r2SCAN predicts that In2Ni4ScZr [P-6m2] has a 3d-projected local density of states at the Fermi level per eV per scandium atom of 0.73, a 4d-projected local density of states at the Fermi level per eV per zirconium atom of 0.96, a 3d-projected local density of states at the Fermi level per eV per nickel atom of 0.55, a 5s-projected local density of states at the Fermi level per eV per indium atom of 0.035 and a 5p-projected local density of states at the Fermi level per eV per indium atom of 0.68.
r2SCAN predicts that CuTi5Zn4 [Pmma] has a 3d-projected local density of states at the Fermi level per eV per titanium atom of 0.99, a 3d-projected local density of states at the Fermi level per eV per copper atom of 0.12 and a 3d-projected local density of states at the Fermi level per eV per zinc atom of 0.017.